triclinic MnFe$_{3}$F$_{10}$ (P1) by r²SCAN+U => cell volume 184.9 Å³, number of atoms in the cell 14